Calculated properties

Q: What does LDA give for ScSBr (space group C2/m)?
A: The theoretical bandgap is 1.7 eV.

Q: What does HSE give for ordered PbGe0.5Si0.5P2 (space group I-4, #82) (in the Hg2GeSiP4 lattice)?
A: The theoretical bandgap is 0.0 eV.